Calculated properties

CoFe3B2 (#42) by r²SCAN → average nearest-neighbor distance around Co (CN = 15) 2.488 Å